First-principles data

- K<sub>2</sub>V<sub>2</sub>Br<sub>5</sub>Cl (space group Amm2, orthorhombic): r²SCAN+rVV10 (remark: not the ground state) cell volume 567.7 Å³, number of formula units Z 2
- Ca<sub>2</sub>CdZn<sub>3</sub>Se<sub>6</sub> (space group P3m1, trigonal): DFT (r2SCAN) cell volume 330.2 Å³, number of atoms in the cell 12, volume per atom 27.51 Å³
- NbZr<sub>5</sub>C<sub>6</sub> (space group P-3m1, trigonal): PET-OMAD-S (machine-learned potential) cell volume 148.7 Å³, number of formula units Z 1, volume per atom 12.39 Å³
- PdBiSb (space group P-1): DFT (PBE) cell volume 149.4 Å³, number of formula units Z 2
- SiGe<sub>3</sub>S<sub>8</sub> (space group P1, triclinic): rVV10 cell volume 290.6 Å³, number of formula units Z 1, volume per atom 24.22 Å³
- Ni<sub>2</sub>AuCu (space group C2/m, monoclinic): DFT (PBEsol) cell volume (Z = 2) 98.18 Å³
- Cs<sub>5</sub>CuSb<sub>2</sub> (space group R-3m, rhombohedral): DFT (PBEsol) cell volume (hexagonal axes, 24 atoms) 1016 Å³
- Fe<sub>2</sub>AlGe (space group P4/mmm, tetragonal): DFT (PBEsol) cell volume 45.42 Å³, number of formula units Z 1, volume per atom 11.35 Å³
- ScAuAg (space group I4mm, tetragonal): DFT (PBEsol) cell volume 107.3 Å³, number of atoms in the cell 6
- Y<sub>2</sub>Ge<sub>3</sub> (space group Fmmm, orthorhombic): DFT (r2SCAN) cell volume 894.8 Å³, number of formula units Z 8
- ScMnSi (space group Pnma, orthorhombic): MACE-MPA-0 (machine-learned potential) cell volume (Z = 4) 188.8 Å³
- Ge2Si3 (space group Cm): GFN1-xTB (tight binding) cell volume 457.0 Å³, number of formula units Z 4
- In<sub>3</sub>Ga (space group P4/mmm, tetragonal): DFT (r2SCAN) cell volume 97.00 Å³, number of formula units Z 1
- Rb<sub>4</sub>Mg<sub>4</sub>Bi<sub>3</sub>As (space group I4mm, tetragonal): DFT (PBEsol) cell volume (24 atoms) 804.2 Å³
- SrCa<sub>2</sub>P<sub>2</sub> (space group P-3m1, trigonal): AM05 cell volume (5 atoms) 140.8 Å³, volume per atom 28.15 Å³
- GaAlPS (space group R3m, rhombohedral): r²SCAN+rVV10 cell volume (hexagonal axes) 501.4 Å³, number of formula units Z 6
- hexagonal La<sub>2</sub>O<sub>3</sub> (space group P-3m1, trigonal): DFT-LDA cell volume 77.91 Å³, number of atoms in the cell 5
- MgNi<sub>2</sub>Cu<sub>3</sub> (space group P6/mmm, hexagonal): PET-OMat-S (machine-learned potential) cell volume (6 atoms) 80.15 Å³
- rock salt TaC (space group Fm-3m, cubic): PET-OMAD-S (machine-learned potential) cell volume (8 atoms) 87.53 Å³
- Pb<sub>2</sub>SSe (space group R-3m, rhombohedral): DFT (PBE) cell volume (hexagonal axes) 342.4 Å³, number of formula units Z 3
- BaAgPb (space group P-6m2, hexagonal): DFT (r2SCAN) cell volume (6 atoms) 191.7 Å³
- La<sub>3</sub>YO<sub>6</sub> (space group Pm, monoclinic): BLYP cell volume 167.9 Å³, number of formula units Z 1
- AuSb<sub>2</sub> (space group Fm-3m, cubic): r²SCAN+D4 cell volume (Z = 4) 315.2 Å³
- Pd3Ni (space group I4/mmm): MEAM (force field) cell volume 111.8 Å³, number of formula units Z 2
- Ho<sub>3</sub>GaS<sub>6</sub> (space group Cmc2<sub>1</sub>, orthorhombic): DFT (r2SCAN) cell volume 898.8 Å³, number of atoms in the cell 40
- NiFeN (space group P4/mmm, tetragonal): DFT (r2SCAN) cell volume (3 atoms) 29.22 Å³
- L12 Pd<sub>3</sub>Pt (space group Pm-3m, cubic): DFT (PBE) cell volume (Z = 1) 61.40 Å³, volume per atom 15.35 Å³
- TlCa<sub>2</sub>I<sub>5</sub> (space group Cmcm, orthorhombic): hybrid DFT (HSE06) cell volume 1359 Å³, number of atoms in the cell 32
- ReS2Se4Ta2 (space group P3m1): rev-vdW-DF2 cell volume (Z = 1) 192.1 Å³
- NiAuSn<sub>8</sub> (space group C222, orthorhombic): DFT (PBEsol) cell volume 469.7 Å³, number of atoms in the cell 20
- SnSi<sub>3</sub> (space group Pmmn, orthorhombic): hybrid DFT (HSE06) cell volume 186.7 Å³, number of formula units Z 2
- Ti<sub>2</sub>Pt<sub>2</sub>InSb (space group I-42d, tetragonal): DFT (r2SCAN) cell volume 475.0 Å³, number of atoms in the cell 24